Calculated properties

According to HSE06, Zn$_2$SO (Pm, No. 6) has a unit-cell volume (12 atoms) of 186.1 Å³.
At the r2SCAN level, AgZn$_2$Al (I$\bar{4}$m2, No. 119) shows a unit-cell volume (Z = 2) of 123.5 Å³.
According to r2SCAN, AgCu$_2$Al$_4$ (R$\bar{3}$m, No. 166) has a unit-cell volume (hexagonal axes) of 310.1 Å³ and a number of atoms in the cell of 21.
According to PW91, marcasite FeTe$_2$ has a unit-cell volume of 127.8 Å³ and a number of formula units Z of 2.